formula	symmetry	functional	Fe atomic magnetic moment μ(Fe) [μB]	Al atomic magnetic moment μ(Al) [μB]
monoclinic AlNi₃Fe	No. 12	r2SCAN	2.84	-0.05